First-principles data

Crystal, Space group, Method, Interband contribution to ε2 at 3 eV, Interband contribution to ε2 at 5 eV
BaBiAs, P21/m, r2SCAN+rVV10, 7.1, 7.3